* Hf3Cu4 (space group No. 139): r²SCAN conventional cell volume 222.7 Å³, number of atoms in the cell 14
* Sb2O5 (space group Pbam): TM conventional cell volume 171.7 Å³, number of atoms in the cell 14
* MgCu2 (space group No. 191): GGA-PBEsol conventional cell volume 42.06 Å³, number of formula units Z 1, volume per atom 14.02 Å³
* V6CoSi7 (space group No. 123): HSE conventional cell volume 169.7 Å³, number of formula units Z 1, volume per atom 12.12 Å³
* Au2Al (space group No. 225): GGA-PBEsol conventional cell volume 217.0 Å³, number of formula units Z 4
* ZnLa2SiO6 (space group R-3): GGA-PBEsol conventional cell volume (hexagonal axes, Z = 3) 333.6 Å³
* Li3Cd (space group No. 225): PET-OMAD-S (machine-learned potential) conventional cell volume 283.0 Å³, number of formula units Z 4
* CaBiIrO6 (space group No. 163): r²SCAN conventional cell volume 238.7 Å³, number of formula units Z 2, volume per atom 13.26 Å³
* NbW7 (space group No. 123): HSE conventional cell volume 128.1 Å³, number of formula units Z 1, volume per atom 16.02 Å³
* K2CoS2 (space group No. 72): GGA-PBE conventional cell volume (Z = 4) 517.4 Å³
* WAlN2 (space group No. 25): PET-OMat-S (machine-learned potential) conventional cell volume (4 atoms) 38.75 Å³
* sodium orthoantimonate (space group No. 13): GGA-PBE conventional cell volume (16 atoms) 204.0 Å³
* HgTh2N2Te2 (space group No. 115): HSE conventional cell volume (14 atoms) 348.7 Å³
* CuInSbSe4 (space group Imma): HSE conventional cell volume (Z = 4) 690.2 Å³
* HfPdNiAl (space group No. 216): MACE-MPA-0 (machine-learned potential) conventional cell volume (Z = 4) 246.8 Å³, volume per atom 15.43 Å³
* NaMg2AlS4 (space group No. 121): r²SCAN conventional cell volume 363.4 Å³, number of atoms in the cell 16
* CuTiN2 (space group P63/mmc): r²SCAN conventional cell volume 92.00 Å³, number of atoms in the cell 8
* molybdenum diselenide (space group No. 194): HSE06+D3 conventional cell volume 112.9 Å³, number of formula units Z 2
* Rb2LiUSe4 (space group No. 10): r2SCAN+rVV10 conventional cell volume 233.6 Å³, number of formula units Z 1
* Hf3NbCN2 (space group No. 107): SG4 conventional cell volume (Z = 2) 180.8 Å³, volume per atom 12.92 Å³
* MgZnSi2Sb3P (space group No. 1): r²SCAN conventional cell volume 210.3 Å³, number of formula units Z 1, volume per atom 26.29 Å³
* ruthenium diboride (space group No. 70): GGA-PBE conventional cell volume (Z = 8) 215.3 Å³
* NbN (space group Fm-3m): r²SCAN conventional cell volume 85.59 Å³, number of atoms in the cell 8
* HgZnS2 (space group P3m1): GGA-PBEsol conventional cell volume 177.1 Å³, number of formula units Z 2, volume per atom 22.14 Å³
* Na2ThAs2 (space group No. 164): HSE conventional cell volume 131.6 Å³, number of formula units Z 1
* LiNCO (space group Cmcm): HSE06+D3(BJ) conventional cell volume 168.4 Å³, number of formula units Z 4
* zinc-blende ScN (space group F-43m): WC conventional cell volume (Z = 4) 114.3 Å³
* Rb2Mn(SO4)F3 (space group No. 14): r2SCAN+U+rVV10 conventional cell volume 697.4 Å³, number of atoms in the cell 44
* rutile-type BeF2 (space group P42/mnm): r²SCAN conventional cell volume 45.12 Å³, number of formula units Z 2
* Zr3TaW8 (space group No. 156): GGA-PBEsol conventional cell volume 214.7 Å³, number of formula units Z 1
* HfAu2 (space group I4/mmm): r²SCAN conventional cell volume (Z = 2) 109.6 Å³
* Li4AlGa3O8 (space group P1): SevenNet-l3i5 (machine-learned potential) conventional cell volume 176.6 Å³, number of atoms in the cell 16